Q: What does at 0 K, r2SCAN give for K2PbP4O12 [I-4]?
A: The largest clamped Pockels coefficient r is 4.34 pm/V, the largest clamped n³r over the permittivity along the field is 1.64 pm/V and the clamped n³r in the best direction is 18.2 pm/V.

Q: What does r2SCAN meta-GGA give for Na2ZnO2 [P21/c]?
A: The calculated least direct gap is 1.98 eV.

Task: estimate the r2SCAN+rVV10 result for BaNiO3-type BaTiSe3.
Answer: net magnetic moment 0.0 μB/atom

Q: What does MS2 give for BaCd2CTe [P3m1]?
A: The calculated band gap is 0.2 eV.

Q: What does PBE+D3(BJ) give for fcc Ca [Fm-3m] (-4.5% biaxial strain in the (001) plane)?
A: The resistivity times mean free path, ρλ (in the basal plane) is 13.35 10⁻¹⁶ Ω m², the resistivity times mean free path, ρλ (along c) is 14.04 10⁻¹⁶ Ω m², the energy relative to the unstrained cell is 12.05 meV/atom and the mean in-plane stress, positive in tension is -1.173 GPa.

Task: estimate the DFT (PBEsol) result for Mg2Si [Fm-3m] (ε_[111] = +0.8%, uniaxial).
Answer: shear modulus (Hill average) 43.94 GPa, Young's modulus (Hill average) 104.0 GPa, energy relative to the unstrained cell 0.430 meV/atom, uniaxial stress, positive in tension 0.835 GPa, Poisson's ratio (Hill average) 0.184 and longitudinal speed of sound in a polycrystal 7.522 km/s
When unstrained Mg2Si (Fm-3m) is measured, the shear modulus is 47.6 GPa (Voigt average from measured stiffnesses) and the Poisson's ratio is 0.18. When unstrained Mg2Si (antifluorite, Fm-3m) is measured, the Young's modulus is 120 GPa.

Task: estimate the r2SCAN meta-GGA result for Ti2W4Tc [I4/mmm].
Answer: formation energy -0.2 eV/atom

Task: estimate the the learned potential PET-MAD, at its own relaxed structure and not DFT's result for BiScO3 [R-3c].
Answer: volume, as a learned potential alone relaxes it 13.12 Å³ per atom, formation energy, as a learned potential alone relaxes it -2.474 eV per atom and energy above rivals, as a learned potential alone relaxes it 106 meV per atom